Computed values

HfSn2O6 (space group P-31m) by GGA-PBEsol (remark: doubtful: two programs disagree under PBEsol) → optical anisotropy Δn (n_e − n_o) -0.067